First-principles data

Q: What does r2SCAN+rVV10 give for Ba3H4S5 in P-3m1?
A: The energy separation between the two highest valence bands is 0.00 eV.